{"compound": "HgGaTeI", "system": "two-dimensional structure", "method": "hybrid DFT (HSE06)", "calculated largest gap near E_F [eV]": 2.395, "calculated HOMO-LUMO gap [eV]": 2.395}
{"compound": "Pt2CuGe (platinum copper germanide)", "space_group": "Cmcm", "method": "DFT (r2SCAN)", "principal EFG component V_zz at the Cu site [×10²¹ V/m²]": 1.16, "EFG asymmetry parameter η at the Cu site": 0.78, "abs(C_Q) for Cu [MHz]": 6.15, "position of the highest-frequency peak in the copper NQR spectrum [MHz]": 3.37, "principal EFG component V_zz at the Ge site [×10²¹ V/m²]": -5.22, "EFG asymmetry parameter η at the Ge site": 0.25}
{"compound": "Ruddlesden–Popper potassium tetrafluoronickelate(II)", "method": "r2SCAN+U", "conduction-band effective mass parallel to the ab plane [m₀]": 3.2}
{"compound": "zinc sulphide", "space_group": "P3m1", "system": "+2% biaxial strain in the (10-10) plane", "method": "GW (G0W0 from r2SCAN)", "calculated VBM–CBM gap [eV]": 3.4, "lab value": "unstrained ZnS (sphalerite, F-43m): band gap = 3.6 eV (at Γ)"}
{"compound": "chalcopyrite zinc tin arsenide", "space_group": "I-42d", "method": "strained cells' levels (r2SCAN, without spin-orbit coupling)", "deformation potential constant for holes [eV]": 1.8}
{"compound": "DyAuIn intermetallic", "space_group": "P-62m", "method": "DFT (r2SCAN)", "density of states at the Fermi level with spin-orbit coupling [per eV per atom]": 0.32}
{"compound": "zinc-blende MgSe", "space_group": "F-43m", "system": "interstitial Mg, in the growth that favours it most", "method": "r2SCAN+rVV10 with HSE06 band edges", "remark": "further charges may be stable", "ΔH_f (E_F = E_VBM + E_g/2) [eV]": 0.17}
{"compound": "SrCuAu4Ga2 intermetallic", "space_group": "R-3m", "method": "DFT (r2SCAN)", "lightness (L*)": 87, "colour parameter a*": 2, "b* coordinate in CIELAB colour space": 9, "C*_ab": 9}
{"compound": "CdCrSi4O10", "space_group": "P4/ncc", "method": "DFT (r2SCAN)", "Voigt–Reuss–Hill shear modulus [GPa]": 34.62, "Hill Young's modulus E_H [GPa]": 94.76, "elastic modulus C11 [GPa]": 226.7, "elastic modulus C12 [GPa]": 108.6, "elastic modulus C13 [GPa]": 76.01, "elastic modulus C33 [GPa]": 147.2}
{"compound": "MnPt4CoNi3 intermetallic", "space_group": "Imm2", "system": "+3% biaxial strain in the (001) plane", "method": "N12", "calculated VBM–CBM gap [eV]": 0.0}
{"compound": "RbKZn2BiAs", "space_group": "P3m1", "method": "r2SCAN+rVV10", "average QTAIM charge of Rb [e]": 0.74, "average QTAIM charge of K [e]": 0.77, "average QTAIM charge of Zn [e]": 0.23, "average QTAIM charge of Bi [e]": -0.85, "average QTAIM charge of As [e]": -1.13}
{"compound": "V3P2 (vanadium phosphide)", "space_group": "P4/m", "method": "DFT (r2SCAN)", "distance between the nearest vanadium and phosphorus atoms [Å]": 2.31}
{"compound": "C14H20O3S", "space_group": "C2", "method": "r2SCAN+rVV10 shifted to the HSE06 gap", "threshold energy for direct absorption of 1 per micrometer [eV]": 5.18, "calculated onset–gap separation (E_onset − E_gap) [eV]": 0.10, "threshold energy for direct absorption of 10 per micrometer [eV]": 5.58, "α_dir(589 nm) [per μm]": 0.00, "photovoltaic efficiency limit of a 0.5 μm film from direct optical transitions [%]": 0.0}
{"compound": "SrAgSb", "space_group": "P63/mmc", "method": "r2SCAN and r2SCAN+rVV10", "static dielectric constant": 24}
{"compound": "ZrMn4Ge6", "space_group": "Fmm2", "method": "DFT (r2SCAN)", "elastic stiffness constant C11 [GPa]": 170, "elastic stiffness constant C12 [GPa]": 76.2, "elastic stiffness constant C13 [GPa]": 46.1, "elastic stiffness constant C22 [GPa]": 138, "elastic stiffness constant C23 [GPa]": 65.7, "elastic stiffness constant C33 [GPa]": 190}
{"compound": "P42/nmc Nb4O5(100) on Fm-3m LaMg3(110)", "method": "r2SCAN+rVV10", "interface separation energy [J/m2]": 2.54, "minimum distance across the interface d_min [Å]": 1.95, "work function of Nb4O5 minus that of LaMg3 [eV]": 0.41}